Computed values

MgPd [R-3m, #166] was studied in LDA, where its unit cell volume (hexagonal axes, 6 atoms) equals 89.52 Å³ and its volume per atom equals 14.92 Å³.